| Formula | Space group | Method | Unit cell volume [Å³] | Number of formula units Z | Volume per atom [Å³] |
|---|---|---|---|---|---|
| Ag1 F4 La1 | P4/mmm, no. 123 | WC | 94.00 | 1 | 15.67 |